Crystal  Space group  Functional  Result
Al1 Ga1 Se1 Te3 Zn1  No. 1  r2SCAN+rVV10  unit-cell volume 200.5 Å³; number of atoms in the cell 7; volume per atom 28.65 Å³
K1 S1  No. 194  MS2  unit-cell volume 241.9 Å³; number of atoms in the cell 8; volume per atom 30.24 Å³
Ag2 Co1 Ge2 Te5  No. 51  r2SCAN+rVV10  unit cell volume 506.0 Å³; number of atoms in the cell 20
As1 Nb1 P1  No. 8  hybrid DFT (HSE06)  unit cell volume (Z = 4) 201.2 Å³; volume per atom 16.77 Å³
MgFe2O4  Imma  DFT (r2SCAN)  unit cell volume (28 atoms) 290.6 Å³; volume per atom 10.38 Å³
C1 Hf1 Ti2  No. 65  DFT (r2SCAN)  cell volume V (Z = 2) 124.9 Å³
Bi2 La1 Mg2  No. 164  r2SCAN+rVV10  unit cell volume 152.3 Å³; number of atoms in the cell 5; volume per atom 30.47 Å³
O5 W1 Zr1  No. 107  SevenNet-l3i5 (machine-learned potential)  volume of the unit cell (Z = 2) 285.5 Å³
KAs4O6Br  P6/mmm  DFT-PBE  volume of the conventional unit cell 230.9 Å³; number of atoms in the cell 12; volume per atom 19.24 Å³
Al4 Ga2 O9  No. 165  DFT (r2SCAN)  conventional cell volume 266.1 Å³; number of formula units Z 2
Cu1 Mg1 Sn1  No. 187  r2SCAN+rVV10  unit cell volume (Z = 3) 169.4 Å³
cubic RbCdF3  -  PBE0  volume of the conventional unit cell (Z = 1) 87.70 Å³; volume per atom 17.54 Å³
S1 Se8 Te1 Zn10  No. 8  DFT-PBEsol  volume of the unit cell 904.0 Å³; number of formula units Z 2
Nd3 Ni2 Sn7  No. 65  DFT-PBE  unit cell volume 584.9 Å³; number of atoms in the cell 24
RbY2AgS4  P-6m2  hybrid DFT (HSE06)  cell volume V 196.6 Å³; number of atoms in the cell 8
Ba1 Na5 Sb3  No. 123  r2SCAN+rVV10  unit cell volume 265.2 Å³; number of atoms in the cell 9
Te1 Zn1  No. 164  DFT (LDA)  unit cell volume (4 atoms) 106.0 Å³; volume per atom 26.50 Å³
Ca2HgI4  R-3m  DFT (LDA)  unit-cell volume (hexagonal axes, Z = 3) 753.9 Å³
La1 Lu1 Pt2  No. 38  r2SCAN+SOC  cell volume 183.3 Å³; number of atoms in the cell 8; volume per atom 22.92 Å³
Pt  I4/mmm  DFT (LDA)  unit cell volume 29.77 Å³; number of atoms in the cell 2; volume per atom 14.88 Å³
Ag1 Cu1 S4 Ti1 Zn1  No. 82  DFT-PBEsol  cell volume V 313.8 Å³; number of formula units Z 2; volume per atom 19.61 Å³
Cd2 Ge1 P4 Sn1  No. 5  DFT-PBEsol  unit cell volume 377.6 Å³; number of atoms in the cell 16
Ge1 In1 S4 Sb1  No. 119  optB88-vdW  cell volume 329.4 Å³; number of formula units Z 2; volume per atom 23.53 Å³
Mo2 Nb1 Se6  No. 8  rVV10  unit-cell volume 389.4 Å³; number of formula units Z 2